Q: What does r2SCAN+U give for ZnNiP₂O₇ (space group P1̄)?
A: The vibrational free energy (50 K) is 91 meV/atom, the vibrational free energy (100 K) is 90 meV/atom, the vibrational free energy (200 K) is 83 meV/atom, the vibrational free energy (298 K) is 70 meV/atom, the vibrational free energy (600 K) is -2 meV/atom and the vibrational free energy (1000 K) is -150 meV/atom.

Task: estimate the r2SCAN meta-GGA result for interstitial Ca in amorphous Si2N2O (mean over sites, Fermi level at the valence band's top, against fcc Ca) (remark: the same calculation in HSE06 failed its lab check in oxides; a learned potential made the glass).
Answer: formation energy (charge +2) -4.74 eV and formation energy (charge +1) -2.80 eV

Q: What does r2SCAN meta-GGA give for the AgInS₂(011) surface (space group Pna2₁)?
A: The surface energy is 0.5 J/m2.

Task: estimate the r2SCAN meta-GGA result for the (111) surface of double perovskite Ba2MgWO6 (space group Fm-3m) (ending in half a plane of Mg over BaO3, from the bulk band edges).
Answer: surface ionization energy 4.2 eV

Q: What does r2SCAN meta-GGA give for Sc2NiIr (space group P4/mmm)?
A: The interband ε2 (3 eV) is 8.9 and the interband ε2 (5 eV) is 13.

Q: What does r2SCAN meta-GGA give for YbZn₂As₂ (space group P3̄m1)?
A: The resistivity times mean free path along worst axis is 284 ×10⁻¹⁶ Ω m².

Task: estimate the r2SCAN meta-GGA result for glauberite Na₂Ca(SO₄)₂.
Answer: static dielectric constant 7

Q: What does r2SCAN+rVV10 give for ZrS₃ monolayer supported on 1T-TaS₂?
A: The unrelaxed work of separation is 0.276 J/m², the spacing is 3.285 Å and the work function of the contact is 5.198 eV.

Q: What does r2SCAN meta-GGA give for IrCo₄ (space group R3̄m)?
A: The volume is 12 Å³/atom.

Task: estimate the LAK result for Mo₂ZnN (space group P6₃/mmc).
Answer: density of states within about 0.2 eV of the Fermi level 0.349 states/eV per atom

Task: estimate the r2SCAN+U and HSE06 result for CrZrTaO₆ (space group P4₂nm).
Answer: electronic permittivity 4.76, ionic permittivity 21.9, refractive index 2.18, birefringence 0.128, reflectance below the gap 0.138 and electronic polarisability 13.8 Å³ per formula unit

Task: estimate the r2SCAN+rVV10 with HSE06 band edges result for a Va_Au center in La₃Au₃Bi₄ (space group I4̄3d).
Answer: transition level above valence band (0/-1) 0.01 eV and transition level below conduction band (0/-1) 0.76 eV